{"compound": "Nb2S9", "space_group": "P-1", "method": "r²SCAN + SOC", "remark": "The undoped crystal's own electrons and holes change the coefficient by 10 μV/K or more up to 10¹⁸ per cm³ at 900 K, and the second set's often at heavier doping and lower temperature too. Those values hang on the gap, and on giving electrons and holes the same relaxation time. r2SCAN usually makes a gap too narrow. HSE06 gives these bands a gap of 2.04 eV", "undoped Seebeck coefficient with scattering by density of states (600 K) [μV/K]": -439, "undoped Seebeck coefficient with scattering by density of states (900 K) [μV/K]": -294}
{"compound": "GeAsTe3", "space_group": "P-31m", "method": "HSE06 + SOC", "undoped Seebeck coefficient with scattering by density of states (300 K) [μV/K]": -841, "undoped Seebeck coefficient with scattering by density of states (600 K) [μV/K]": -404, "undoped Seebeck coefficient with scattering by density of states (900 K) [μV/K]": -266}